Calculated properties

DFT (r2SCAN) predicts that Mg6GaO8 in Fm-3m has a conventional cell volume (60 atoms) of 589.2 Å³. DFT (r2SCAN) gives BaIrCuZn in R3m a volume of the unit cell (hexagonal axes) of 272.8 Å³, a number of atoms in the cell of 12 and a volume per atom of 22.73 Å³. r2SCAN+D4 predicts that zinc gallate in Imma has a unit-cell volume of 284.8 Å³, a number of atoms in the cell of 28 and a volume per atom of 10.17 Å³. MACE-MPA-0 (machine-learned potential) predicts that Ba4PBiO in I4mm has a unit-cell volume (Z = 2) of 498.1 Å³. DFT (r2SCAN) predicts that thortveitite-type nickel pyroarsenate has a volume of the conventional unit cell (22 atoms) of 253.4 Å³ and a volume per atom of 11.52 Å³. GFN1-xTB (tight binding) gives Al3GaAs4 in P-43m a unit cell volume of 177.9 Å³, a number of atoms in the cell of 8 and a volume per atom of 22.24 Å³. hybrid DFT (HSE06) gives TaNbNi2Si2 in Pmn21 a volume of the unit cell of 159.1 Å³ and a number of atoms in the cell of 12. hybrid DFT (HSE06) gives Rb2CdZn2O4 in C2/m a volume of the unit cell of 294.2 Å³ and a number of atoms in the cell of 18.